1. triclinic Li4WO5 (P-1, #2), Li monovacancy, Wyckoff position 1f (0.5, 0, 0.5), growth conditions most favorable for the defect: r2SCAN with HSE06 band edges midgap formation energy 0.70 eV
2. monoclinic BaHf2O5 (C2/m, #12), K substitutional on Ba, 2a site at (0, 0, 0): r2SCAN with HSE06 band edges (remark: further charges may be stable) acceptor level (0/−) above Ev 1.01 eV, acceptor level (0/−) below Ec 4.10 eV
3. La3AgO6 (P2/m): r2SCAN+SOC (remark: The undoped crystal's own electrons and holes change the coefficient by 10 μV/K or more up to 10¹⁸ per cm³ at 900 K, and the second set's often at heavier doping and lower temperature too. Those values hang on the gap, and on giving electrons and holes the same relaxation time. r2SCAN usually makes a gap too narrow. HSE06 gives these bands a gap of 2.47 eV) thermopower S (undoped, T = 900 K) -410 uV/K
4. NZP-type BaZr4(PO4)6, Zr on the Ba site, at the chemical potential limit most favorable to the defect: r2SCAN with HSE06 band edges (remark: further charges may be stable) midgap formation energy 2.50 eV
5. tetragonal Lu3PdNi2 (P4/mmm, #123), (100)-plane biaxial strain: -2%: PBEsol+DMFT largest local d moment surviving at long times in the paramagnet 0.068 Bohr magnetons, instantaneous d-shell moment (maximum over sites) 1.009 Bohr magnetons, quasi-particle mass in units of the bare band mass 1.130
6. trigonal SrFeIO6 (P312, #149): r2SCAN iodine electric field gradient (Vzz) 0.59 ×10²¹ V/m², η of the EFG at I 0.04, I quadrupolar coupling magnitude 9.87 MHz, highest zero-field quadrupole resonance frequency of the I nuclei 2.96 MHz, oxygen electric field gradient (Vzz) 13.1 ×10²¹ V/m², η of the EFG at O 0.27
7. trigonal Sr3Fe2GeO9 (P-3m1, #164): r2SCAN+U per-atom electron population of the occupied O(2p) states 5.1, EF-referenced center of mass of the occupied O 2p partial DOS -2.39 eV
8. monoclinic V2RuPt (C2/m, #12): r2SCAN per-atom electron population of the occupied V(3d) states 3.9, EF-referenced center of mass of the occupied V 3d partial DOS -2.04 eV, per-atom electron population of the occupied Ru(4d) states 7.3, EF-referenced center of mass of the occupied Ru 4d partial DOS -2.84 eV, per-atom electron population of the occupied Pt(5d) states 8.8, EF-referenced center of mass of the occupied Pt 5d partial DOS -4.47 eV
9. CsSr2Cl5 (Immm): r2SCAN+rVV10 Sr quadrupolar coupling magnitude 17.6 MHz, highest zero-field quadrupole resonance frequency of the Sr nuclei 2.93 MHz
10. HgF2 (Fm-3m): r2SCAN bulk-to-shear modulus ratio 5.69, longitudinal sound velocity vL 3.74 km/s, shear-wave speed cs 1.41 km/s, Debye velocity 1.60 km/s, Debye temperature 197 K, theoretical minimum κL 0.62 W m⁻¹ K⁻¹
11. orthorhombic K2AgSb (Cmcm, #63), conduction electrons: HSE06+SOC (PF/τ)_max (300 K, abs(S) ≥ 100 μV/K) 3.6 ×10¹⁰ W/(m K² s), (PF/τ)_max (600 K, abs(S) ≥ 100 μV/K) 12 ×10¹⁰ W/(m K² s)
12. a-GeAsTeS (atomic ratio Ge:As:Te:S = 21:49:20:10): r2SCAN+rVV10 (remark: a learned potential made the glass) density ρ 4.83 g/cm3